- ScIr6Si4 (P-6m2, no. 187): DFT-r2SCAN D(EF) 0.27 per eV per atom
- Ti4CrIr3 (P4/mmm, no. 123): DFT-r2SCAN D(EF) 0.79 per eV per atom
- HfPt5As (P4/mmm, no. 123): DFT-r2SCAN D(EF) 0.36 per eV per atom
- BaSbP (P21/m, no. 11): r2SCAN+rVV10 D(EF) 0.31 per eV per atom
- Ca6Mg5Zn (Cmmm, no. 65): DFT-r2SCAN D(EF) 0.70 per eV per atom
- Ag6PaCl12 (R-3, no. 148): r2SCAN+rVV10 D(EF) 0.48 per eV per atom
- PdAu2Te6 (P-31m, no. 162): r2SCAN+rVV10 D(EF) 0.51 per eV per atom
- Ba5Pt2Au2 (Cmce, no. 64): DFT-r2SCAN D(EF) 0.46 per eV per atom